LiF (100) deposited on Bi2TeO6 (110), coincidence cell 2 by r2SCAN+rVV10 -> work of interfacial separation 0.451 J m⁻², minimum distance across the interface d_min 1.99 angstrom, interface dipole barrier -0.553 eV
TaSe3 [P2_1/m, No. 11] by r2SCAN+rVV10 -> modulus of elasticity in shear 27.3 GPa, elastic modulus 69.0 GPa, Poisson ratio 0.26, density 7.94 g/cm3, B 40.6 GPa, elastic anisotropy index Aᵁ 3.3
YCrPd6 [P4/mmm, No. 123] by PBEsol (remark: not the ground state) -> V/N 15.4 Å³/atom
YCuS2 [Pnma, No. 62], S vacancy, site 4c at 0.3 0.25 0.26 by r2SCAN with HSE06 band edges (remark: further charges may be stable) -> zero-phonon line for hole capture in charge state +1 1.40 eV, reorganisation energy λ for hole capture by a centre of charge +1 0.64 eV, average phonon energy ⟨ħω⟩ for hole trapping at a defect of charge +1 19 meV, lower bound to the Huang-Rhys S factor for hole capture at a centre in charge state +1 33.9, classical energy barrier for hole capture by multiphonon emission at charge +1 0.23 eV, PL peak position for radiative hole capture by the +1 charge state 0.76 eV
cubic Y2O3 [Ia-3], N on O's site next to a vacancy of O by r²SCAN -> complex binding energy (positive means attraction) for N_O^•• + V_O^•• ⇌ (N_O-V_O)^•••• -0.42 eV, complex binding energy (positive means attraction) for N_O^× + V_O^•• ⇌ (N_O-V_O)^•• 0.20 eV, complex binding energy (positive means attraction) for N_O′ + V_O^•• ⇌ (N_O-V_O)^• 0.95 eV, complex binding energy (positive means attraction) for N_O′ + V_O^• ⇌ (N_O-V_O)^× 0.45 eV, complex binding energy (positive means attraction) for N_O′ + V_O^× ⇌ (N_O-V_O)′ 0.09 eV, complex binding energy (positive means attraction) for N_O′ + V_O′ ⇌ (N_O-V_O)′′ -0.13 eV
Y3Ir2 [R-3c, No. 167] by r²SCAN -> ωp 2.87 eV, r.m.s. Fermi speed 4.06 ×10⁵ m/s, product of electrical resistivity ρ and carrier mean free path λ 25.5 ×10⁻¹⁶ Ω m², ħω_p,min 2.83 eV, ħω_p (max) 2.97 eV, resistivity × MFP along the best axis 24.2 ×10⁻¹⁶ Ω m²
Hf2FePt [P4/mmm] by r²SCAN -> electronic density of states N(EF) with SO coupling 0.58 per eV per atom, E_coh (SOC) 6.08 eV per atom
Mg2Cd2TeSe3 [C2, No. 5], Ni dopant on a Mg site by r2SCAN+rVV10 with HSE06 band edges -> FWHM at room temperature of the luminescence from electron capture by a centre of charge +1 0.27 eV
hcp Tm [P63/mmc] by MS2 -> bulk modulus B 48 GPa [expt.: bulk modulus = 44.5 GPa (hcp, 300 K, adiabatic)]
CsBaZnF6 [Imma] by r²SCAN -> distance to the convex hull 31 meV/atom, cohesive energy of the solid 4.00 eV per atom, density 4.41 g/cm3
BaNiZn11 [C2/m] by r²SCAN -> absorption cross section per particle volume (C_abs/V) for a small sphere immersed in water, 400 to 700 nm 11 μm²/μm³, absorption cross section per particle volume (C_abs/V) for a small sphere immersed in water, 700 to 1350 nm 3.4 μm²/μm³
NaSCN·2H2O [C2/c, No. 15] by r2SCAN+rVV10 -> nearest-neighbour bond length d(O–H) 0.97 angstrom, nearest-neighbour bond length d(C–N) 1.18 angstrom, nearest-neighbour bond length d(C–S) 1.63 angstrom, nearest-neighbour bond length d(Na–O) 2.38 angstrom